| crystal | symmetry | method | result |
|---|---|---|---|
| orthorhombic HfSc3Co2 | Fmm2 | DFT-PBEsol | density of states within about 0.4 eV of the Fermi level 1.148 states/eV per atom; highest zone-centre vibration of the computed cell 247.8 cm⁻¹; energy of mixing from Sc2Co and Hf2Co in the I4/mcm structure 18.49 meV/atom |
| Sc7Ga3N2 | Cmmm | optB88-vdW | density of states within about 0.4 eV of the Fermi level 0.505 states/eV per atom |